Compound; Symmetry; Method; V/N [Å^3/atom]
Li2Mn2O5; C2; r2SCAN+U; 9.2
KCl2F; P-6m2; HSE; 29.8
Mn2CoZnC; P4/mmm; GGA-PBE; 11.1
antifluorite Rb2Te; Fm-3m; r²SCAN; 52.1